Within r2SCAN+rVV10, C14H10O2N2Br2 in No. 2 is found to have a mean Bader charge (C) of 0.17 e, a mean Bader charge (H) of 0.20 e, a mean Bader charge (O) of -1.21 e, a mean Bader charge (N) of -0.86 e and a mean Bader charge (Br) of -0.10 e.
Within DFT-r2SCAN, ordered AgGa0.5Al0.5O2 in No. 164 is found to have a mean static permittivity of 10.2, a mean polar phonon of 66 meV and a mean phonon of 44 meV.
Within DFT-r2SCAN, ZnNbTi3 in No. 12 is found to have a shear modulus of 37.4 GPa, a Young's modulus of 101 GPa, a Poisson ratio of 0.35, a density of 5.97 g/cm³, a hydrostatic bulk modulus of 109 GPa and a universal anisotropy index of 1.1.
Within DFT-r2SCAN, Cu3TaPo4 in No. 215 (temperature: 900, carriers: electrons, doping: 19) is found to have a ratio of the best axis's peak power factor with electrons at 900 K by AMSET to the worst axis's at that doping of 1.0, a peak figure of merit with electrons at 900 K for an assumed lattice of 1.83, an electrons' deformation potential of 2.0 eV, an electronic permittivity, as AMSET was given it of 9.9, a static permittivity, as AMSET was given it of 10.5 and a polar phonon's effective energy of 9 meV.